According to LDA, Sn$_{2}$Pb$_{3}$Se$_{4}$Te (R3m, rhombohedral) (shear strain of +6.75% between the [0001] and [1$\bar{1}$00] directions) has a strain energy of 20.01 meV atom⁻¹ and a stress in shear of 3.440 GPa.

According to PBEsol, VLiF$_{6}$ (C2/m, monoclinic) (-2.4% strain applied along the [001] axis) has a strain energy of 0.551 meV atom⁻¹ and a longitudinal stress in uniaxial tension (+) or compression (−) of -0.551 GPa.

At the MACE-MPA-0 (machine-learned potential) level, Mo$_{4}$W$_{3}$ (Fmm2, orthorhombic) (+1.6% strain applied along the [001] axis) shows a strain energy of 4.146 meV atom⁻¹ and a longitudinal stress in uniaxial tension (+) or compression (−) of 5.205 GPa.

At the PET-MAD-S 1.6+D3(BJ) (machine-learned potential) level, Li2GeSe3 (Imm2) (+1% biaxial strain in the (001) plane) shows a strain energy of 0.639 meV atom⁻¹ and an average in-plane stress (tensile positive) of 0.429 GPa.

At the PET-MAD-S 1.6+D3(BJ) (machine-learned potential) level, GeBi$_{6}$Te$_{10}$ (R$\bar{3}$m, rhombohedral) (-1.2% biaxial strain parallel to (0001)) shows a strain energy of 1.764 meV atom⁻¹ and an average in-plane stress (tensile positive) of -0.707 GPa.

At the r2SCAN level, RbCsTeF$_{6}$ (P3, trigonal) (-1% biaxial strain parallel to (0001)) shows a strain energy of 0.494 meV atom⁻¹ and an average in-plane stress (tensile positive) of -0.424 GPa.

At the r2SCAN+rVV10 level, B1 indium mononitride (-1% strain applied along the [111] axis) shows a strain energy of 1.380 meV atom⁻¹ and a longitudinal stress in uniaxial tension (+) or compression (−) of -3.206 GPa.

According to PET-MAD-S 1.6 (machine-learned potential), ordered Mo$_{0.75}$W$_{0.25}$O$_{3}$ (Cm, monoclinic) (+2.4% equibiaxial strain in (001), other strain components zero) has a strain energy of 12.17 meV atom⁻¹ and an average in-plane stress (tensile positive) of 5.239 GPa.